DFT results

| Compound | Space group | System | Functional | Remark | Result |
|---|---|---|---|---|---|
| Zn2GeSiAs4 | I-42m | holes | r²SCAN + SOC | The undoped crystal's own electrons and holes change the coefficient by 10 μV/K or more up to 10¹⁹ per cm³ at 300 K, up to 10²⁰ at 600 K and up to 10²⁰ at 900 K, and the second set's often at heavier doping and lower temperature too. Those values, of which some even have their sign reversed, hang on the overlap, and on giving electrons and holes the same relaxation time. r2SCAN can close a real gap. HSE06 gives these bands a gap of 0.35 eV | S at carrier concentration 1e+18 cm⁻³ and T = 900 K -29 μV K⁻¹; S at carrier concentration 1e+19 cm⁻³ and T = 900 K -6 μV K⁻¹; S at carrier concentration 1e+20 cm⁻³ and T = 900 K 150 μV K⁻¹; S at carrier concentration 1e+21 cm⁻³ and T = 900 K 112 μV K⁻¹ |
| orthorhombic In2S3 | Imm2, #44 | conduction electrons | r²SCAN + SOC | - | S at carrier concentration 1e+18 cm⁻³ and T = 900 K -446 μV K⁻¹; S at carrier concentration 1e+19 cm⁻³ and T = 900 K -254 μV K⁻¹; S at carrier concentration 1e+20 cm⁻³ and T = 900 K -99 μV K⁻¹ |
| orthorhombic ZrLa2S5 | Pnma, #62 | holes in the valence band | r²SCAN + SOC | - | S at carrier concentration 1e+18 cm⁻³ and T = 900 K 618 μV K⁻¹; S at carrier concentration 1e+19 cm⁻³ and T = 900 K 422 μV K⁻¹; S at carrier concentration 1e+20 cm⁻³ and T = 900 K 238 μV K⁻¹; S at carrier concentration 1e+21 cm⁻³ and T = 900 K 103 μV K⁻¹ |
| tetragonal SiS2 | I-42d | holes | r²SCAN + SOC | - | S at carrier concentration 1e+18 cm⁻³ and T = 900 K 816 μV K⁻¹; S at carrier concentration 1e+19 cm⁻³ and T = 900 K 618 μV K⁻¹; S at carrier concentration 1e+20 cm⁻³ and T = 900 K 420 μV K⁻¹; S at carrier concentration 1e+21 cm⁻³ and T = 900 K 231 μV K⁻¹ |